C12H12O4 (space group C2/m), at 4.5 GPa by r2SCAN+D3(BJ) -> longest distance from H to its first shell of neighbours 1.085 Å, change in volume -15.25 %